Simulation summary

r2SCAN meta-GGA gives cubic Li7Mg [Fm-3m, #225] an average net Bader charge per Li atom of 0.83 e and an average net Bader charge per Mg atom of -5.82 e.